{"compound": "CuFeCrSe4", "space_group": "P4122", "method": "DFT-r2SCAN", "energy above the ground-state hull [meV/atom]": 41, "atomisation energy per atom [eV per atom]": 3.66, "D(EF) [per eV per atom]": 0.21, "bare electronic specific heat coefficient γ [mJ/(mol K²)]": 3.50, "theoretical density [g/cm^3]": 5.94}
{"compound": "ordered Sr0.5Ca0.5Sn", "space_group": "P4/mmm", "method": "DFT-r2SCAN", "energy above the ground-state hull [meV/atom]": 112, "atomisation energy per atom [eV per atom]": 3.26, "D(EF) [per eV per atom]": 0.28, "bare electronic specific heat coefficient γ [mJ/(mol K²)]": 1.32, "theoretical density [g/cm^3]": 5.07, "formation energy per atom including spin-orbit coupling [eV per atom]": -0.662}
{"compound": "Pt2Y4Zn", "space_group": "R-3m", "method": "DFT-r2SCAN", "energy above the ground-state hull [meV/atom]": 46, "atomisation energy per atom [eV per atom]": 5.08, "D(EF) [per eV per atom]": 0.54, "bare electronic specific heat coefficient γ [mJ/(mol K²)]": 8.96, "theoretical density [g/cm^3]": 8.04, "formation energy per atom including spin-orbit coupling [eV per atom]": -0.882}
{"compound": "As4Ba4Ga", "space_group": "P42/nmc", "method": "r2SCAN+rVV10", "energy above the ground-state hull [meV/atom]": 62, "atomisation energy per atom [eV per atom]": 3.88, "D(EF) [per eV per atom]": 0.75, "bare electronic specific heat coefficient γ [mJ/(mol K²)]": 15.93, "theoretical density [g/cm^3]": 5.08}